Calculated properties

Within r2SCAN+U, ilmenite-type sodium manganese trichloride is found to have a quadrupole coupling size (Mn) of 2.25 MHz, a highest NQR line (Mn) of 0.676 MHz, a field gradient Vzz (Cl) of -5.89 ×10²¹ V/m², a field gradient's asymmetry (Cl) of 0.40, a quadrupole coupling size (Cl) of 11.6 MHz and a highest NQR line (Cl) of 5.97 MHz. Within r2SCAN, the Ca-Pd-In-Sn compound Ca2Pd4InSn3 (P-4m2, tetragonal) is found to have a quadrupole coupling size (In) of 82.8 MHz and a highest NQR line (In) of 13.8 MHz. Sc2GaSi2 (P4/mbm) was studied in r2SCAN, where its quadrupole coupling size (Ga) equals 10.7 MHz, its highest NQR line (Ga) equals 5.37 MHz, its field gradient Vzz (Si) equals -3.40 ×10²¹ V/m² and its field gradient's asymmetry (Si) equals 0.26. Within r2SCAN+rVV10, the Sr-In-Bi compound SrInBi (P3m1, trigonal) is found to have a quadrupole coupling size (In) of 126 MHz, a highest NQR line (In) of 21.0 MHz, a field gradient Vzz (Bi) of -7.03 ×10²¹ V/m², a field gradient's asymmetry (Bi) of 0.00, a quadrupole coupling size (Bi) of 71.8 MHz and a highest NQR line (Bi) of 12.0 MHz. the La-Cu-Al compound LaCuAl (P-62m, hexagonal) was studied in r2SCAN, where its quadrupole coupling size (Al) equals 2.15 MHz and its highest NQR line (Al) equals 0.619 MHz. Within r2SCAN, the La-Cu-Au-Ga compound LaCuAuGa2 (Imm2, orthorhombic) is found to have a quadrupole coupling size (Cu) of 2.71 MHz and a highest NQR line (Cu) of 1.43 MHz. Within r2SCAN+rVV10, the Rb-Mg-Tl-Bi compound RbMg2TlBi2 (P4mm, tetragonal) is found to have a quadrupole coupling size (Mg) of 2.17 MHz, a highest NQR line (Mg) of 0.648 MHz, a field gradient Vzz (Tl) of 11.1 ×10²¹ V/m² and a field gradient's asymmetry (Tl) of 0.00. Within r2SCAN, the scandium copper antimonide Sc2CuSb (Amm2, orthorhombic) is found to have a quadrupole coupling size (Sb) of 83.2 MHz and a highest NQR line (Sb) of 23.7 MHz.